Computed values

At the r²SCAN with HSE06 band edges level, the Co(Ca) defect in Ca2BaSi3O9 (P-1, triclinic) (2i site at (0.27, 0.22, 0.49), under the growth conditions most favorable for the defect) shows a formation energy with Fermi level at valence band top (charge -1) of 5.68 eV.

According to r²SCAN+U+rVV10, BiI3-type iron(III) chloride has an electrons per atom (filled shells, Fe 3d) of 5.8, a band centre from the valence band top (filled shells, Fe 3d) of -5.72 eV, an electrons per atom (filled shells, Cl 3p) of 5.5 and a band centre from the valence band top (filled shells, Cl 3p) of -1.74 eV.

According to DFT-PBEsol, ordered Mg0.5Hg0.5Te (P-4m2, tetragonal) (remark: doubtful: two programs disagree under PBEsol) has a mean linear thermal expansion coefficient at 300 K of 3.209 10⁻⁶/K.

According to DFT-HSE06, BaAg2(CO3)2 (P-3) has a computed band gap of 4.1 eV.

According to DFT-r2SCAN, ordered CdGeAs0.5P1.5 (C2, monoclinic) has a band gap's slope at 300 K (by vibrations at a fixed lattice) of -0.20 meV/K, a band gap's zero point shift (by vibrations at a fixed lattice) of -38 meV and a band gap's shift at 300 K (by vibrations at a fixed lattice) of -77 meV.

According to DFT-r2SCAN, SnCoMnTi (F-43m, cubic) (evaluated at temperature T = 600 K) has a median free path (heat carriers) of 5.8 nm, a median speed (heat carriers) of 2.3 km/s and a median lifetime (heat carriers) of 2.3 ps.

At the r²SCAN+rVV10 level, CdSb2 (I4_122, tetragonal) shows an elastic constant (C11) of 41.0 GPa, an elastic constant (C12) of 33.5 GPa, an elastic constant (C13) of 28.5 GPa, an elastic constant (C33) of 67.4 GPa, an elastic constant (C44) of 26.6 GPa and an elastic constant (C66) of 28.6 GPa.

At the DFT-r2SCAN level, the Mg(Zn) defect in non-crystalline ZnSnO3 (avg. over sites) (remark: the same calculation in HSE06 failed its lab check; a learned potential made the glass) shows a transition level above valence band (+1/0) of -0.05 eV.

At the r²SCAN with spin–orbit coupling level, holes in CuNb13O33 (C2/m) (remark: The undoped crystal's own electrons and holes change the coefficient by 10 μV/K or more up to 10¹⁹ per cm³ at 900 K, and the second set's often at heavier doping and lower temperature too. Those values, of which some even have their sign reversed, hang on the gap, and on giving electrons and holes the same relaxation time. r2SCAN usually makes a gap too narrow. HSE06 gives these bands a gap of 1.95 eV; The holes are so heavy that they may hop rather than move in bands, which the calculation assumes) shows a Seebeck coefficient at 600 K (doping 1e+18 per cm³) of 658 μV/K, a Seebeck coefficient at 600 K (doping 1e+19 per cm³) of 463 μV/K, a Seebeck coefficient at 600 K (doping 1e+20 per cm³) of 262 μV/K and a Seebeck coefficient at 600 K (doping 1e+21 per cm³) of 60 μV/K.

According to r²SCAN+rVV10, Pb3SBr4 (P2_1/m, monoclinic) has a field gradient Vzz (S) of 2.74 ×10²¹ V/m², a field gradient's asymmetry (S) of 0.46, a quadrupole coupling size (S) of 4.60 MHz and a highest NQR line (S) of 2.38 MHz.

At the r²SCAN+rVV10 and r²SCAN level, Sr2MgSb2 (Cmc21) shows a strongest Raman line of 108 cm-1, a strongest Raman line percent of area of 16, a strongest Raman line efficiency of 530 ×10⁻⁹ per cm per sr, a total Raman efficiency of 3200 ×10⁻⁹ per cm per sr and a mean electronic permittivity of 8.34.

At the DFT-r2SCAN level, Ni4Ta3 (I4/mmm, tetragonal) shows an electrons per atom (filled shells, Ta 5d) of 4.1, a band centre from the Fermi level (filled shells, Ta 5d) of -2.91 eV, an electrons per atom (filled shells, Ni 3d) of 8.8 and a band centre from the Fermi level (filled shells, Ni 3d) of -2.28 eV.

At the mBEEF level, ordered Cs0.5K0.5LiSe (P4mm, tetragonal) shows a formation energy of -1.3 eV per atom.

At the DFT-r2SCAN level, ZnCoMn2 (P4mm, tetragonal) (-0.75% equibiaxial strain in (100)) (remark: without LO-TO splitting) shows a highest zone-center phonon of 258 cm⁻¹.

According to DFT-r2SCAN, LaCa3S4 (Cmmm, orthorhombic) has a daylight through a 10 nm film of 92 %, a width of hyperbolic range of 0.00 eV and a mean interband ε2 from 800 to 2500 nm of 0.59.

According to r²SCAN with HSE06 band edges, the Co(Hf) defect in hafnium pyrovanadate (Pa-3, cubic) (remark: further charges may be stable) has a transition level above valence band (-1/-2) of 2.57 eV and a transition level below conduction band (-1/-2) of 1.58 eV.